Calculated properties

HgY2Se2S2 (No. 164) was studied in r2SCAN+rVV10, where its unit-cell volume (Z = 1) equals 200.4 Å³ and its volume per atom equals 28.63 Å³.
Cu2CdZnF8 (No. 97) was studied in SevenNet-0 (machine-learned potential), where its unit-cell volume (24 atoms) equals 288.1 Å³.
Ni4V3 (No. 139) was studied in r2SCAN meta-GGA, where its unit-cell volume (Z = 2) equals 159.6 Å³ and its volume per atom equals 11.40 Å³.
AlIn2 (No. 70) was studied in r2SCAN meta-GGA, where its unit-cell volume equals 1121 Å³ and its number of formula units Z equals 16.
Within HSE06 hybrid DFT, Ti2AlAsO8 (No. 21) is found to have a unit-cell volume of 255.1 Å³, a number of formula units Z of 2 and a volume per atom of 10.63 Å³.
Within r2SCAN meta-GGA, NiY4O7 (No. 12) is found to have a unit-cell volume (24 atoms) of 305.5 Å³.
Within GGA-PBEsol, Cu2In2SnSb (P-4m2) is found to have a unit-cell volume of 128.5 Å³, a number of atoms in the cell of 6 and a volume per atom of 21.42 Å³.
Within r2SCAN meta-GGA, NbSi4C5 (No. 119) is found to have a unit-cell volume of 222.6 Å³ and a number of atoms in the cell of 20.
MoLaGe3 (No. 194) was studied in r2SCAN meta-GGA, where its unit-cell volume equals 198.7 Å³, its number of formula units Z equals 2 and its volume per atom equals 19.87 Å³.
Within DFT-LDA, ZnMgSb2O7 (No. 5) is found to have a unit-cell volume (Z = 2) of 294.2 Å³.
SnMg2SiO6 (No. 8) was studied in r2SCAN meta-GGA, where its unit-cell volume equals 231.6 Å³, its number of atoms in the cell equals 20 and its volume per atom equals 11.58 Å³.
SnCoBaTe4 (No. 82) was studied in GGA-PBE, where its unit-cell volume (14 atoms) equals 504.9 Å³.
PdB3 (No. 2) was studied in r2SCAN meta-GGA, where its unit-cell volume (72 atoms) equals 673.9 Å³ and its volume per atom equals 9.360 Å³.
HgCu2SiTe4 (No. 40) was studied in GGA-PBEsol, where its unit-cell volume equals 878.7 Å³ and its number of formula units Z equals 4.
1T-SnSe2 (No. 164) was studied in PBE+D3(BJ), where its unit-cell volume equals 76.39 Å³, its number of atoms in the cell equals 3 and its volume per atom equals 25.46 Å³.
Within HSE06 hybrid DFT, Ga2PbO4 (No. 40) is found to have a unit-cell volume of 430.6 Å³, a number of formula units Z of 4 and a volume per atom of 15.38 Å³.
CuNb3 (No. 65) was studied in PET-OMAD-S (machine-learned potential), where its unit-cell volume equals 128.9 Å³ and its number of formula units Z equals 2.
Within PET-OMat-S (machine-learned potential), InGaAsSb (No. 160) is found to have a unit-cell volume (hexagonal axes, 12 atoms) of 362.2 Å³.
Within r2SCAN+rVV10, HfPS2 (No. 164) is found to have a unit-cell volume (8 atoms) of 176.3 Å³.
Within PET-OMat-S (machine-learned potential), ScLi5N2Te (No. 123) is found to have a unit-cell volume of 142.1 Å³ and a number of atoms in the cell of 9.
SnGa2InAu2 (No. 42) was studied in r2SCAN+rVV10, where its unit-cell volume equals 481.4 Å³, its number of atoms in the cell equals 24 and its volume per atom equals 20.06 Å³.
Within r2SCAN meta-GGA, LaAgO2 (No. 194) is found to have a unit-cell volume (8 atoms) of 128.5 Å³.
Within r2SCAN meta-GGA, Pt6MnW (No. 123) is found to have a unit-cell volume (Z = 1) of 121.4 Å³ and a volume per atom of 15.18 Å³.
Within SevenNet-0 (machine-learned potential), Zn3BeTe4 (No. 156) is found to have a unit-cell volume of 222.7 Å³ and a number of atoms in the cell of 8.
Within GFN1-xTB (tight binding), AlGaP2 (No. 25) is found to have a unit-cell volume (4 atoms) of 87.71 Å³.
Pt6SrB2 (No. 191) was studied in r2SCAN meta-GGA, where its unit-cell volume (9 atoms) equals 150.8 Å³ and its volume per atom equals 16.75 Å³.
Within r2SCAN+D4, Se4O8 (I-4) is found to have a unit-cell volume (24 atoms) of 493.9 Å³.
Pd3LaH4 (No. 221) was studied in r2SCAN meta-GGA, where its unit-cell volume equals 89.44 Å³ and its number of formula units Z equals 1.
TiCoSi (P-62m) was studied in SevenNet-0 (machine-learned potential), where its unit-cell volume equals 116.9 Å³ and its number of atoms in the cell equals 9.
Within PET-MAD-S 1.6 (machine-learned potential), ZnPb2H6 (No. 139) is found to have a unit-cell volume of 205.1 Å³, a number of atoms in the cell of 18 and a volume per atom of 11.39 Å³.
Within r2SCAN meta-GGA, Ir2Sr3O9 (No. 167) is found to have a unit-cell volume (hexagonal axes, 84 atoms) of 1093 Å³.
Within PET-MAD-S 1.6 (machine-learned potential), Al6PAs5 (No. 6) is found to have a unit-cell volume (12 atoms) of 270.1 Å³.